## SrAgP(10-12) [P63/mmc]/Si3Ge(210) [P-4m2] [diamond structure (310)] heterointerface
r2SCAN+rVV10 with HSE06 band edges results
valence-band offset (SrAgP minus Si3Ge): 0.237 eV
conduction-band offset (SrAgP minus Si3Ge): 0.355 eV